Simulation summary

YBi<sub>2</sub>O<sub>4</sub>Br [P4/mmm] / DFT-r2SCAN / F<sub>vib</sub>(50 K) 47 meV atom⁻¹ / F<sub>vib</sub>(100 K) 44 meV atom⁻¹ / F<sub>vib</sub>(200 K) 28 meV atom⁻¹ / F<sub>vib</sub>(298 K) 4 meV atom⁻¹ / F<sub>vib</sub>(600 K) -111 meV atom⁻¹ / F<sub>vib</sub>(1000 K) -320 meV atom⁻¹
Ag<sub>2</sub>CdO<sub>4</sub> [I4<sub>1</sub>/amd] / DFT-r2SCAN / F<sub>vib</sub>(50 K) 57 meV atom⁻¹ / F<sub>vib</sub>(100 K) 54 meV atom⁻¹ / F<sub>vib</sub>(200 K) 41 meV atom⁻¹ / F<sub>vib</sub>(298 K) 20 meV atom⁻¹ / F<sub>vib</sub>(600 K) -82 meV atom⁻¹ / F<sub>vib</sub>(1000 K) -275 meV atom⁻¹
MgSnSe<sub>2</sub> [R-3m] / DFT-r2SCAN / F<sub>vib</sub>(50 K) 21 meV atom⁻¹ / F<sub>vib</sub>(100 K) 14 meV atom⁻¹ / F<sub>vib</sub>(200 K) -13 meV atom⁻¹ / F<sub>vib</sub>(298 K) -51 meV atom⁻¹ / F<sub>vib</sub>(600 K) -214 meV atom⁻¹ / F<sub>vib</sub>(1000 K) -489 meV atom⁻¹
KDyS<sub>2</sub> [R-3m] / r2SCAN+rVV10 / F<sub>vib</sub>(50 K) 32 meV atom⁻¹ / F<sub>vib</sub>(100 K) 28 meV atom⁻¹ / F<sub>vib</sub>(200 K) 10 meV atom⁻¹ / F<sub>vib</sub>(298 K) -19 meV atom⁻¹ / F<sub>vib</sub>(600 K) -151 meV atom⁻¹ / F<sub>vib</sub>(1000 K) -386 meV atom⁻¹
ZnV<sub>3</sub>O<sub>8</sub> [Iba2] / r2SCAN+U / F<sub>vib</sub>(50 K) 75 meV atom⁻¹ / F<sub>vib</sub>(100 K) 74 meV atom⁻¹ / F<sub>vib</sub>(200 K) 65 meV atom⁻¹ / F<sub>vib</sub>(298 K) 50 meV atom⁻¹ / F<sub>vib</sub>(600 K) -32 meV atom⁻¹ / F<sub>vib</sub>(1000 K) -194 meV atom⁻¹
K<sub>8</sub>SnSb<sub>4</sub> [Fd-3m] / r2SCAN+rVV10 / F<sub>vib</sub>(50 K) 17 meV atom⁻¹ / F<sub>vib</sub>(100 K) 9 meV atom⁻¹ / F<sub>vib</sub>(200 K) -21 meV atom⁻¹ / F<sub>vib</sub>(298 K) -64 meV atom⁻¹ / F<sub>vib</sub>(600 K) -238 meV atom⁻¹ / F<sub>vib</sub>(1000 K) -529 meV atom⁻¹
Ag<sub>2</sub>TiSnS<sub>4</sub> [Pmn2<sub>1</sub>] / DFT-r2SCAN / F<sub>vib</sub>(50 K) 29 meV atom⁻¹ / F<sub>vib</sub>(100 K) 23 meV atom⁻¹ / F<sub>vib</sub>(200 K) -3 meV atom⁻¹ / F<sub>vib</sub>(298 K) -39 meV atom⁻¹ / F<sub>vib</sub>(600 K) -191 meV atom⁻¹ / F<sub>vib</sub>(1000 K) -452 meV atom⁻¹
YMgCu4 [F-43m] / DFT-r2SCAN / F<sub>vib</sub>(50 K) 29 meV atom⁻¹ / F<sub>vib</sub>(100 K) 26 meV atom⁻¹ / F<sub>vib</sub>(200 K) 7 meV atom⁻¹ / F<sub>vib</sub>(298 K) -23 meV atom⁻¹ / F<sub>vib</sub>(600 K) -158 meV atom⁻¹ / F<sub>vib</sub>(1000 K) -396 meV atom⁻¹
Cs₂UCl₆ [P3̄m1] / r2SCAN+U / F<sub>vib</sub>(50 K) 19 meV atom⁻¹ / F<sub>vib</sub>(100 K) 10 meV atom⁻¹ / F<sub>vib</sub>(200 K) -22 meV atom⁻¹ / F<sub>vib</sub>(298 K) -65 meV atom⁻¹ / F<sub>vib</sub>(600 K) -242 meV atom⁻¹ / F<sub>vib</sub>(1000 K) -537 meV atom⁻¹
potassium yttrium pentafluoride (K<sub>2</sub>YF<sub>5</sub>) [Pnma] / DFT-r2SCAN / F<sub>vib</sub>(50 K) 40 meV atom⁻¹ / F<sub>vib</sub>(100 K) 37 meV atom⁻¹ / F<sub>vib</sub>(200 K) 22 meV atom⁻¹ / F<sub>vib</sub>(298 K) -2 meV atom⁻¹ / F<sub>vib</sub>(600 K) -120 meV atom⁻¹ / F<sub>vib</sub>(1000 K) -334 meV atom⁻¹
Cs<sub>2</sub>RbFe(CN)<sub>6</sub> [P2<sub>1</sub>/c] / DFT-r2SCAN / F<sub>vib</sub>(50 K) 87 meV atom⁻¹ / F<sub>vib</sub>(100 K) 82 meV atom⁻¹ / F<sub>vib</sub>(200 K) 64 meV atom⁻¹ / F<sub>vib</sub>(298 K) 38 meV atom⁻¹ / F<sub>vib</sub>(600 K) -79 meV atom⁻¹ / F<sub>vib</sub>(1000 K) -284 meV atom⁻¹
La<sub>3</sub>SiN<sub>4</sub>F [Pnma] / DFT-r2SCAN / F<sub>vib</sub>(50 K) 61 meV atom⁻¹ / F<sub>vib</sub>(100 K) 59 meV atom⁻¹ / F<sub>vib</sub>(200 K) 46 meV atom⁻¹ / F<sub>vib</sub>(298 K) 26 meV atom⁻¹ / F<sub>vib</sub>(600 K) -73 meV atom⁻¹ / F<sub>vib</sub>(1000 K) -260 meV atom⁻¹
La<sub>3</sub>Au<sub>3</sub>Sb<sub>4</sub> [I-43d] / r2SCAN+rVV10 / F<sub>vib</sub>(50 K) 18 meV atom⁻¹ / F<sub>vib</sub>(100 K) 10 meV atom⁻¹ / F<sub>vib</sub>(200 K) -19 meV atom⁻¹ / F<sub>vib</sub>(298 K) -60 meV atom⁻¹ / F<sub>vib</sub>(600 K) -230 meV atom⁻¹ / F<sub>vib</sub>(1000 K) -515 meV atom⁻¹
ZnBeO<sub>2</sub> [I-42d] / DFT-r2SCAN / F<sub>vib</sub>(50 K) 86 meV atom⁻¹ / F<sub>vib</sub>(100 K) 85 meV atom⁻¹ / F<sub>vib</sub>(200 K) 80 meV atom⁻¹ / F<sub>vib</sub>(298 K) 68 meV atom⁻¹ / F<sub>vib</sub>(600 K) 1 meV atom⁻¹ / F<sub>vib</sub>(1000 K) -140 meV atom⁻¹
actinium bromide (AcBr<sub>3</sub>) [P6<sub>3</sub>/m] / r2SCAN+rVV10 / F<sub>vib</sub>(50 K) 17 meV atom⁻¹ / F<sub>vib</sub>(100 K) 10 meV atom⁻¹ / F<sub>vib</sub>(200 K) -19 meV atom⁻¹ / F<sub>vib</sub>(298 K) -60 meV atom⁻¹ / F<sub>vib</sub>(600 K) -231 meV atom⁻¹ / F<sub>vib</sub>(1000 K) -518 meV atom⁻¹
Ca4PdO6 [R-3c] / DFT-r2SCAN / F<sub>vib</sub>(50 K) 59 meV atom⁻¹ / F<sub>vib</sub>(100 K) 58 meV atom⁻¹ / F<sub>vib</sub>(200 K) 49 meV atom⁻¹ / F<sub>vib</sub>(298 K) 32 meV atom⁻¹ / F<sub>vib</sub>(600 K) -56 meV atom⁻¹ / F<sub>vib</sub>(1000 K) -231 meV atom⁻¹
Na3CrF6 [P21/c] / r2SCAN+U / F<sub>vib</sub>(50 K) 49 meV atom⁻¹ / F<sub>vib</sub>(100 K) 47 meV atom⁻¹ / F<sub>vib</sub>(200 K) 35 meV atom⁻¹ / F<sub>vib</sub>(298 K) 13 meV atom⁻¹ / F<sub>vib</sub>(600 K) -92 meV atom⁻¹ / F<sub>vib</sub>(1000 K) -289 meV atom⁻¹
NaSrCrF<sub>6</sub> [P2<sub>1</sub>/c] / r2SCAN+U / F<sub>vib</sub>(50 K) 49 meV atom⁻¹ / F<sub>vib</sub>(100 K) 46 meV atom⁻¹ / F<sub>vib</sub>(200 K) 32 meV atom⁻¹ / F<sub>vib</sub>(298 K) 9 meV atom⁻¹ / F<sub>vib</sub>(600 K) -100 meV atom⁻¹ / F<sub>vib</sub>(1000 K) -302 meV atom⁻¹
L10 MgIn / DFT-r2SCAN / F<sub>vib</sub>(50 K) 22 meV atom⁻¹ / F<sub>vib</sub>(100 K) 16 meV atom⁻¹ / F<sub>vib</sub>(200 K) -9 meV atom⁻¹ / F<sub>vib</sub>(298 K) -46 meV atom⁻¹ / F<sub>vib</sub>(600 K) -204 meV atom⁻¹ / F<sub>vib</sub>(1000 K) -472 meV atom⁻¹
CdBeSe<sub>2</sub> [I-42d] / DFT-r2SCAN / F<sub>vib</sub>(50 K) 39 meV atom⁻¹ / F<sub>vib</sub>(100 K) 35 meV atom⁻¹ / F<sub>vib</sub>(200 K) 16 meV atom⁻¹ / F<sub>vib</sub>(298 K) -12 meV atom⁻¹ / F<sub>vib</sub>(600 K) -141 meV atom⁻¹ / F<sub>vib</sub>(1000 K) -370 meV atom⁻¹
ThWO4(TeO3) [P21/c] / DFT-r2SCAN / F<sub>vib</sub>(50 K) 66 meV atom⁻¹ / F<sub>vib</sub>(100 K) 64 meV atom⁻¹ / F<sub>vib</sub>(200 K) 53 meV atom⁻¹ / F<sub>vib</sub>(298 K) 34 meV atom⁻¹ / F<sub>vib</sub>(600 K) -60 meV atom⁻¹ / F<sub>vib</sub>(1000 K) -240 meV atom⁻¹
Ag<sub>2</sub>F<sub>3</sub> [C2/c] / DFT-r2SCAN / F<sub>vib</sub>(50 K) 32 meV atom⁻¹ / F<sub>vib</sub>(100 K) 26 meV atom⁻¹ / F<sub>vib</sub>(200 K) 2 meV atom⁻¹ / F<sub>vib</sub>(298 K) -31 meV atom⁻¹ / F<sub>vib</sub>(600 K) -177 meV atom⁻¹ / F<sub>vib</sub>(1000 K) -428 meV atom⁻¹
Sr<sub>3</sub>Al<sub>4</sub>O<sub>9</sub> [P-1] / DFT-r2SCAN / F<sub>vib</sub>(50 K) 75 meV atom⁻¹ / F<sub>vib</sub>(100 K) 73 meV atom⁻¹ / F<sub>vib</sub>(200 K) 64 meV atom⁻¹ / F<sub>vib</sub>(298 K) 49 meV atom⁻¹ / F<sub>vib</sub>(600 K) -34 meV atom⁻¹ / F<sub>vib</sub>(1000 K) -197 meV atom⁻¹
calcium lanthanum sulfide (CaLa<sub>2</sub>S<sub>4</sub>) [I-42d] / DFT-r2SCAN / F<sub>vib</sub>(50 K) 32 meV atom⁻¹ / F<sub>vib</sub>(100 K) 29 meV atom⁻¹ / F<sub>vib</sub>(200 K) 11 meV atom⁻¹ / F<sub>vib</sub>(298 K) -18 meV atom⁻¹ / F<sub>vib</sub>(600 K) -149 meV atom⁻¹ / F<sub>vib</sub>(1000 K) -382 meV atom⁻¹